First-principles data

r2SCAN with HSE06 band edges gives a phosphorus-on-silicon substitution in orthorhombic carnegieite NaAlSiO4 (Wyck. 4a, frac. coords. 0.03 0.44 0.62, most defect-favoring growth limit) (remark: further charges may be stable) a formation energy with Fermi level at valence band top (charge +1) of -3.56 eV and a formation energy with Fermi level at valence band top (charge -1) of 8.05 eV.
r2SCAN meta-GGA gives Na3PS4 in No. 217 an electron effective mass of 0.63 electron masses.
HSE06 + spin-orbit coupling gives La3Au3Bi4 in I-43d a undoped carriers of each sign (300 K) of 3.1e+15 per cm³, a undoped carriers of each sign (600 K) of 1.2e+18 per cm³ and a undoped carriers of each sign (900 K) of 1.2e+19 per cm³.
HSE06 hybrid DFT gives SrCaAu4Sn2 in R-3m a calculated band gap of 0.0 eV.
r2SCAN meta-GGA predicts that MgRh4 in I4/m has a field gradient Vzz (Mg) of 0.19 ×10²¹ V/m², a field gradient's asymmetry (Mg) of 0.00, a quadrupole coupling size (Mg) of 0.915 MHz, a highest NQR line (Mg) of 0.275 MHz, a field gradient Vzz (Rh) of -2.54 ×10²¹ V/m² and a field gradient's asymmetry (Rh) of 0.82.
r2SCAN+rVV10 predicts that Bi2GeS5 in No. 14 has a formation energy of -0.4 eV per atom.
r2SCAN meta-GGA predicts that Co3AuAl4 in P4/mmm has a magnetisation of 0.29 T and a spin polarisation at Fermi level of 31 %.
r2SCAN+U+rVV10 predicts that TlAgFeCl5 in C2/c has an electron effective mass of 43.00 electron masses.
r2SCAN+rVV10 gives Cs2USe2Br2 in No. 139 an energy above hull of 48 meV/atom, a cohesive energy of 4.06 eV/atom, a density of 4.94 g/cm³ and a formation energy with spin-orbit coupling of -1.776 eV/atom.
r2SCAN meta-GGA predicts that Ru2NiSi in No. 123 has a states at the Fermi level of 0.53 per eV per atom.
r2SCAN+rVV10 predicts that C16H17N in No. 4 has a distance to the next valence band of 0.00 eV.
r2SCAN+U predicts that InVO(PO4) in No. 2 (temperature: 600 K) has a lattice thermal conductivity of 2.9 W/(m K), an isotopically pure lattice thermal conductivity of 2.9 W/(m K), a lattice thermal conductivity in 100 nm grains of 2.3 W/(m K), a lattice thermal diffusivity of 0.91 mm²/s, an isochoric heat capacity of 3.15 MJ/(m³ K) and a heat capacity weighted anharmonic linewidth percent of frequency of 3.6.
r2SCAN meta-GGA predicts that Sr3PtO6 in No. 148 (temperature: 300 K) has a median free path (heat carriers) of 64 nm, a median speed (heat carriers) of 2.5 km/s and a median lifetime (heat carriers) of 23 ps.
r2SCAN meta-GGA predicts that RhIrB in Fdd2 has a states at the Fermi level per eV per atom of its element (Rh 4d) of 1.59, a states at the Fermi level per eV per atom of its element (Ir 5d) of 0.83 and a states at the Fermi level per eV per atom of its element (B 2p) of 0.11.
r2SCAN meta-GGA gives Ti4FeCo5 in No. 123 a log moment slope with log volume of 1.32 and a hydrostatic bulk modulus of 167 GPa.
r2SCAN+U shifted to the HSE06 gap gives La3MoO7 in P212121 a calculated onset above band gap of 0.19 eV, an onset of direct absorption at 10 per μm of 3.38 eV, a direct absorption at 589 nm of 0.00 per μm and an efficiency of an ideal solar cell 0.5 μm thick by direct absorption of 9.3 %.